| formula | space group | method | result |
|---|---|---|---|
| Hf2VFe3 | R-3m | r²SCAN + SOC | magnetic anisotropy constant 4.84 MJ/m³; magnetic anisotropy energy 0.67 meV per magnetic atom; magnetic anisotropy field 24 T; magnetic hardness parameter 4.77; bound on the energy product 53 kJ/m³; spin magnetisation 0.52 T |
| CoPt9Sc2 | No. 123 | r²SCAN + SOC | magnetic anisotropy constant 1.74 MJ/m³; magnetic anisotropy energy 2.0 meV per magnetic atom |